Computed values

## Y6SbO12 (R-3, No. 148)
DFT-r2SCAN results
number of electrons in occupied 2p states per O atom: 4.9
occupied O 2p band center relative to the Fermi level: -1.73 eV

## AuInF6 (P41212, No. 92)
DFT-r2SCAN results
number of electrons in occupied 2p states per F atom: 5.5
centroid of the occupied F 2p PDOS (E_VBM = 0): -2.46 eV

## Ni3PdPt12 (P4/mmm, No. 123)
DFT-r2SCAN results
number of electrons in occupied 3d states per Ni atom: 8.7
occupied Ni 3d band center relative to the Fermi level: -2.05 eV
number of electrons in occupied 4d states per Pd atom: 9.3
occupied Pd 4d band center relative to the Fermi level: -2.82 eV
number of electrons in occupied 5d states per Pt atom: 8.9
occupied Pt 5d band center relative to the Fermi level: -3.55 eV

## CsLuPo2 (R-3m)
r2SCAN+rVV10 results
number of electrons in occupied 6p states per Po atom: 4.8
centroid of the occupied Po 6p PDOS (E_VBM = 0): -1.89 eV